- MgCd2ZnTe4(001) (I-42m, #121): r²SCAN surface energy per unit area 0.4 J m-2
- GaSn2Sb(110) (I-42d, #122), 6.7 Å thick: r²SCAN surface energy per unit area 0.6 J m-2
- LaAu3Si2(11-21) (P6/mmm, #191): r²SCAN surface energy per unit area 0.6 J m-2
- Er3Si5(10-10) (P-62m, #189): r²SCAN surface energy per unit area 1.0 J m-2
- tungsten dinitride (WN2) (Fd-3m, #227), (111) face, top layer half a layer of N, then W: r²SCAN surface energy per unit area 1.4 J m-2
- TiBe4(116) (I4/mmm, #139): r²SCAN surface energy per unit area 2.6 J m-2
- NiAs-type PtSb(0001) (P63/mmc, #194): r²SCAN surface energy per unit area 0.7 J m-2
- Ca2GeO4 (Cmc21), (130) surface: r²SCAN surface energy per unit area 0.6 J m-2
- Mg(NO3)2 (Pa-3), (100) surface, ending in O over NO: r²SCAN surface energy per unit area 0.4 J m-2
- zinc metaborate (ZnB2O4) (C2/c, #15), (100) face, top layer B, then 2 O: r²SCAN surface energy per unit area 0.5 J m-2
- SrLaAsS (R3m), (11-20) surface, 6.5 Å film: SCAN+rVV10 (remark: doubtful: it includes the strain energy of another functional's geometry) surface energy per unit area 1.2 J m-2
- niobyl phosphate (NbPO5) (C2/c, #15), (001) face: r²SCAN (remark: may be polar) surface energy per unit area 1.0 J m-2
- Li2MgZnP2(100) (P-4m2, #115): r²SCAN surface energy per unit area 0.7 J m-2
- TiNb2Mo(110) (Fm-3m, #225), 4.5 Å thick: SG4 (remark: doubtful: it includes the strain energy of another functional's geometry) surface energy per unit area 2.4 J m-2
- SrPdO3(001) (Pnma, #62): r2SCAN+rVV10 surface energy per unit area 1.5 J m-2
- BaCu2F8(001) (C2, #5), top layer F, then F: r²SCAN surface energy per unit area 0.3 J m-2